{"compound": "zinc orthosilicate phase III", "system": "nitrogen at the oxygen position, Wyckoff site 4c, atomic coordinates 0.06, 0.25, 0.24", "method": "r²SCAN with HSE06 band edges", "transition level ε(+/0) measured from the VBM [eV]": 0.17, "transition level ε(+/0) measured down from the CBM [eV]": 4.53, "transition level ε(0/−) measured from the VBM [eV]": 3.04, "transition level ε(0/−) measured down from the CBM [eV]": 1.67}
{"compound": "Na3Ag2IrO6", "space_group": "C2/m", "method": "DFT-r2SCAN", "nearest-neighbour Ir–O distance [angstrom]": 1.94, "nearest-neighbour Na–O distance [angstrom]": 2.27, "nearest-neighbour Ag–O distance [angstrom]": 2.28}
{"compound": "Ni₃Ti₃GeSi₂", "space_group": "P6̄2m", "method": "DFT-PBEsol", "remark": "doubtful", "ab-plane electron-phonon resistivity at room temperature [μΩ·cm]": 196.9, "e-ph resistivity at room temperature (I ∥ c) [μΩ·cm]": 86.79, "λe-ph": 0.296, "electron mean free path λ (300 K) [nm]": 2.215}
{"compound": "Mn₃Nb₂Sc", "space_group": "P4/mmm", "system": "at p = 2 GPa", "method": "DFT-HSE06", "remark": "doubtful: the run may have ended in a false, metastable or unconverged electronic or spin state", "lowest ω_opt(Γ) (< 0 if imaginary) [1/cm]": 106.4}
{"compound": "RuMo₅Nb₆", "space_group": "Immm", "method": "DFT-r2SCAN", "V/N [Å³/atom]": 17}
{"compound": "aluminium orthovanadate", "space_group": "F4̄3m", "system": "-1% (001) biaxial strain", "method": "HSE06+BSE", "lowest direct exciton binding energy [eV]": 2.830, "energy of the lowest optically active exciton [eV]": 2.856}
{"compound": "La21Mn8C12Bi7", "space_group": "Fm-3m", "method": "DFT-r2SCAN", "stiffness coefficient c11 [GPa]": 105, "stiffness coefficient c12 [GPa]": 29.7, "stiffness coefficient c44 [GPa]": 40.2}
{"compound": "Mg2TiO4", "space_group": "Pbam", "system": "Bi substituting for Ti, 1 in 4", "method": "r²SCAN0", "theoretical HOMO-LUMO gap [eV]": 0.000}
{"compound": "BiPtSe", "space_group": "P213", "method": "DFT-r2SCAN", "Fermi-level density of states g(EF) in the presence of SOC [per eV per atom]": 0.50}
{"compound": "red copper oxide", "space_group": "Pn3̄m", "system": "sodium–hydrogen defect pair (Na_Cu–Hᵢ)", "method": "DFT-HSE06", "transition level ε(+/0) measured from the VBM [eV]": 1.03, "transition level ε(+/0) measured down from the CBM [eV]": 1.00}
{"compound": "CuPdCl4", "space_group": "C2/m", "method": "r²SCAN+U+rVV10", "nearest-neighbour Cu–Cl distance [angstrom]": 2.26, "nearest-neighbour Pd–Cl distance [angstrom]": 2.30}
{"compound": "VBiO₃F", "space_group": "P2₁/c", "method": "r²SCAN+U", "electron effective mass m* [m_e]": 6.10}
{"compound": "C₂H₃KN₄O₄", "space_group": "P2₁/c", "method": "r²SCAN+rVV10", "nearest-neighbour N–H distance [angstrom]": 1.01, "nearest-neighbour O–N distance [angstrom]": 1.24, "nearest-neighbour C–N distance [angstrom]": 1.29, "nearest-neighbour K–O distance [angstrom]": 2.77}
{"compound": "MnRhPtZn", "space_group": "F-43m", "method": "DFT-r2SCAN", "remark": "metallic, and in good metals electrons carry most of the heat", "ratio of bulk modulus to shear modulus": 2.71, "longitudinal wave speed cL [km/s]": 4.76, "speed of sound (transverse waves) [km/s]": 2.37, "average sound velocity [km/s]": 2.66, "characteristic Debye temperature Θ [K]": 328, "κL,min [W m-1 K-1]": 0.91}
{"compound": "crednerite MnCuO₂", "method": "r²SCAN+U shifted to the HSE06 gap", "theoretical absorption onset energy minus bandgap [eV]": 0.45, "E_onset (direct absorption, α = 10/μm) [eV]": 2.53, "direct absorption coefficient at 589 nm [per μm]": 0.00, "ideal solar cell efficiency for a 0.5 μm thick absorber with direct absorption only [%]": 11.9}
{"compound": "SiGeS₄", "space_group": "Pc", "system": "superlattice with 2/2 periodicity", "method": "HSEsol", "theoretical VBM–CBM gap [eV]": 3.8}
{"compound": "Nb5VIr2", "space_group": "P-4m2", "method": "DFT-r2SCAN", "real part of the dielectric constant at a wavelength of 633 nm": -3.0, "dielectric loss factor ε″ at 633 nm wavelength": 40}
{"compound": "SICl", "space_group": "P1", "method": "rVV10", "remark": "doubtful: it relaxed to a cell whose proportions differ from the given one's by over 8%", "lowest ω_opt(Γ) (< 0 if imaginary) [1/cm]": 32.45}
{"compound": "RhCu₃Rb₂F₁₂", "space_group": "R3̄m", "method": "DFT-HSE06", "theoretical VBM–CBM gap [eV]": 1.4}
{"compound": "Cu₃O₂H₂F₄", "space_group": "P2₁/c", "system": "300 K", "method": "DFT-r2SCAN", "phonon frequency below which 50% of the heat is carried [1/cm]": 54, "phonon frequency below which 90% of the heat is carried [1/cm]": 166}
{"compound": "MgSnAs2", "space_group": "Pna21", "method": "DFT-PBEsol", "lowest ω_opt(Γ) (< 0 if imaginary) [1/cm]": 41.80}
{"compound": "LaClAt₂", "space_group": "R3m", "method": "PET-MAD-S 1.6+D3(BJ) (machine-learned potential)", "formation energy [eV atom⁻¹]": -1.9}
{"compound": "Ca2Pt3AlGe4", "space_group": "P-4m2", "method": "DFT-r2SCAN", "density [g/cm³]": 8.69}
{"compound": "AlZnPSe", "space_group": "R3m", "system": "fluorine at the selenium position, defect formation energy minimized over growth conditions", "method": "r²SCAN with HSE06 band edges", "formation energy (charge +1, Fermi level at VBM) [eV]": 0.20, "formation energy (charge 0, Fermi level at VBM) [eV]": 2.55, "formation energy (charge -1, Fermi level at VBM) [eV]": 4.19, "formation energy (charge -2, Fermi level at VBM) [eV]": 7.30, "formation energy (charge -3, Fermi level at VBM) [eV]": 10.56}
{"compound": "Mg2Y on Si(001)", "method": "r²SCAN with HSE06 band edges", "remark": "this method failed its lab check", "electron injection barrier [eV]": 0.17, "hole injection barrier [eV]": 0.95}
{"compound": "Al₃Zn₂Y₃", "space_group": "Cmcm", "method": "DFT-r2SCAN", "D(EF) [per eV per atom]": 0.46}
{"compound": "Cr8Fe", "space_group": "I4/mmm", "method": "DFT-r2SCAN", "total magnetic moment per atom [Bohr magnetons per atom]": 0.0}
{"compound": "TiMoReSe6", "space_group": "Cm", "system": "-3.6% biaxial strain in the (010) plane", "method": "SCAN", "average DOS within approximately ±0.2 eV of the Fermi level [states/eV per atom]": 0.223}
{"compound": "RuLiK₂F₆", "space_group": "I4/mmm", "method": "DFT-r2SCAN", "valence-band separation Ev1 − Ev2 within the VBM spin channel [eV]": 0.00}
{"compound": "Zn₆Au₂Ti", "space_group": "C2/m", "method": "DFT-r2SCAN", "CIELAB lightness": 83, "colour parameter a*": -3, "b* (CIELAB color)": 2, "C* value in CIELAB color space": 3}
{"compound": "MgSrBaAs₂", "space_group": "Cmc2₁", "method": "r²SCAN+rVV10", "mean Ba on-site force constant [N/m]": 61, "mean Sr on-site force constant [N/m]": 82, "mean Mg on-site force constant [N/m]": 80, "mean As on-site force constant [N/m]": 86}
{"compound": "BaVO₆P", "space_group": "P2₁/c", "method": "DFT-r2SCAN", "stiffness coefficient c46 [GPa]": 6.4}